Simulation summary

Crystal  Space group  Theory  Remark  Total spin moment [μB/formula unit]
SrAgCrTe3  P21/m  GGA-PBEsol  other calculations of this phase find no net moment  3.0
SnCaSr  P4/nmm  r2SCAN+rVV10  -  0.00
Hg₃Rb₂Se₄  Ibam  GGA-PBE  -  0.00
Sn₃InMgCs₃  Pm  r²SCAN  -  0.00
FeCo3Pt2  P2/m  TASK  another spin order may be lower  9.79
MoCoSrN₃  P2₁/m  r²SCAN  -  0.00
NiSi₂O₅  C2/c  r2SCAN+U  the magnetic order is undecided  2.0
Ni₂Pd₈Fe  C2/m  HSE12s  doubtful: the cells may be in different spin or electronic states, so their differences needn't come from the stated change  8.30
SnGe6Si  I-42m  r2SCAN+rVV10  -  0.00
zavaritskite (bismuth oxide fluoride)  P4/nmm  r2SCAN+rVV10  -  0.00
In₄Pd₂₅Mo₃  Fm3̄m  r²SCAN  the magnetic order is undecided  2.89
Ga₂MnHf  P4/mmm  r²SCAN  -  0.00
Ni₃Co₂  I4/mmm  GGA-PBEsol  -  5.30
VMgO₃  P1̄  r2SCAN+U  -  0.00
VMg₄O₅  I4/m  LDA+SOC  not the ground state  3.0
Tc₂PdO₈  P4̄  vdW-DF3-opt2  -  0.00